We ran r²SCAN shifted to the HSE06 gap + SOC on PbSn2I6 [R-3m] and found that its theoretical optical absorption onset relative to E$_g$ is 0.33 eV, its E$_{onset}$ (direct absorption, α = 10/μm) is 2.76 eV, its coefficient of direct absorption for 589 nm light is 0.51 per μm and its η$_{max}$ of an ideal 0.5 μm thick solar cell (direct transitions only) is 17.8 %.

We ran r²SCAN shifted to the HSE06 gap on CaAuScS$_3$ [Cmcm, No. 63] and found that its theoretical optical absorption onset relative to E$_g$ is 0.67 eV, its E$_{onset}$ (direct absorption, α = 10/μm) is 3.47 eV, its coefficient of direct absorption for 589 nm light is 0.00 per μm and its η$_{max}$ of an ideal 0.5 μm thick solar cell (direct transitions only) is 3.0 %.

When SrSnSe$_2$ [Pmc2$_1$, No. 26] is calculated with r²SCAN+rVV10 shifted to the HSE06 gap, the theoretical optical absorption onset relative to E$_g$ is 0.21 eV, the E$_{onset}$ (direct absorption, α = 10/μm) is 1.60 eV, the coefficient of direct absorption for 589 nm light is 22 per μm and the η$_{max}$ of an ideal 0.5 μm thick solar cell (direct transitions only) is 18.4 %.

When NaLiPbSe$_2$ [C2/m, No. 12] is calculated with r²SCAN+rVV10 shifted to the HSE06 gap, the theoretical optical absorption onset relative to E$_g$ is 0.24 eV, the E$_{onset}$ (direct absorption, α = 10/μm) is 2.84 eV, the coefficient of direct absorption for 589 nm light is 0.00 per μm and the η$_{max}$ of an ideal 0.5 μm thick solar cell (direct transitions only) is 14.4 %.